DFT results

Crystal & Space group & Theory & Remark & HSE06 mean altermagnetic band splitting [eV] \\
\hline
V$_3$MoO$_6$ & R3 & a test of r²SCAN+U's magnetic order (no splitting calculated) & not an altermagnet & 0.000 \\
Ba$_2$Sm$_2$ZnNiMnFeO$_{10}$ & P-4m2 & a study of an altermagnet's splitting in HSE06 (with r²SCAN's k-mesh correction) & from a coarse k-mesh & 0.030 \\